DFT results

With r²SCAN+rVV10, we obtain for the (110) surface of K2PdTe2 (potassium palladium telluride) (space group Immm) a surface ionization potential of 3.77 eV.
With DFT (r2SCAN), we obtain for AlTaO4 (aluminium tantalate) (space group C2/m) a calculated density of 6.41 g/cc, an energy above the lowest-energy combination of other phases of 7 meV/atom and an E_coh of 7.02 eV per atom. Measurements on AlTaO4 (alumotantite, Pbcn) find a density of 7.47 g/cm³.
Calculations on LiCo3Ge2O8 (space group C2/m) with r²SCAN+U yield a calculated density of 5.44 g/cc.
Calculations on LaRu2P (lanthanum ruthenium phosphide) (space group Cmcm) with DFT (r2SCAN) (remark: the magnetic order is undecided) yield a maximum atomic magnetic moment μ_max of 0.31 μ_B, a J_s of 0.00 T, a modulus of the electron spin polarization P(E_F) of 0.0 % and an energy of the lowest non-ferromagnetic order relative to the ferromagnetic state of -4.1 meV per magnetic atom.
With DFT-PBE, we obtain for the Rb-Tl-Sn compound Rb2TlSn4 (space group I4mm) a calculated density of 4.50 g/cc, an energy above the lowest-energy combination of other phases of 25 meV/atom and an E_coh of 2.50 eV per atom.
With DFT (LDA), we obtain for kesterite Ag2ZnGeS4 (space group I-4) a calculated widest gap in the density of states around E_F of 0.938 eV and a calculated HOMO-LUMO gap of 0.938 eV. In experiments on Ag2ZnGeS4 (tetragonal, I-42m), the band gap is 2.5 eV.
Calculations on rhombohedral ScCuO2 (at 7.5 GPa) with DFT-PBEsol yield a frequency of the lowest Γ-point optical mode (negative values denote imaginary frequencies) of 125.4 cm^-1.
With r²SCAN+rVV10, we obtain for Ra2HgBr6 (space group Fm-3m) a calculated electronic band gap of 2.00 eV.
Calculations on ordered CuAlSe0.5S1.5 (space group C2) with r²SCAN with spin-orbit coupling yield a r²SCAN spin-splitting energy ΔE at the VBM of 1 meV, a r2SCAN Rashba coefficient α_R at the valence band maximum of 0.04 eV Å, a r2SCAN spin splitting at the conduction band minimum of 0.000 meV, a CBM Rashba splitting parameter calculated with r²SCAN of 0.03 eV Å and a valley splitting energy at the top of the valence band with the r2SCAN meta-GGA of 0.000 meV.
With DD-r²SCANH with spin-orbit coupling, we obtain for CsSn2Br5 (space group Ima2) a lowest direct band-to-band transition energy minus band gap in DD-r2SCANH of 0.19 eV.
Calculations on KTbCr2O8 (potassium terbium chromium oxide) (space group P2_12_12_1) with hybrid DFT (HSE06) (remark: 4f levels left out) yield a calculated E_g (direct) of 4.13 eV.
With PBE0, we obtain for zinc-blende mercuric selenide (space group F-43m) a calculated electronic band gap of 0.68 eV. Experimentally, it has a band gap of 0.0 eV (zero-gap material).